Computed values

compound, space group, functional, average volume per atom [Å³/atom]
GdCoAl5, P4/mmm, r2SCAN, 17.2
AuGePSe, R3m, PET-OMat-S (machine-learned potential), 23.8
Tl(BF4)F, P-1, r2SCAN, 15.4
Nb5SiSb2, I4/mcm, r2SCAN+rVV10, 17.9
CaPt3Ga2, P6/mmm, r2SCAN, 17.8
V6FeCo, P4/mmm, r2SCAN, 12.4
Ba2PdCu3Sb4, P-4m2, r2SCAN, 23.9
Ti5Os4, R-3, r2SCAN, 14.8
In2B2PSbAs2, Pm, r2SCAN+SOC, 20.8
LiPdBe4, F-43m, r2SCAN, 9.6
Y2Cu2Ag, P4/mbm, r2SCAN+rVV10, 20.0
Cs2AuBr, R3m, WC, 45.9